Formula & Space group & Functional & Total spin moment [μB per formula unit] \\
\hline
hexagonal LaHCl$_2$ & P6$_3$/mmc, #194 & r2SCAN+rVV10 & 0.00 \\